{"compound": "Sr2Mn2PdSb4", "space_group": "No. 99", "method": "DFT-PBE", "magnetic moment per atom [μB per atom]": 0.00}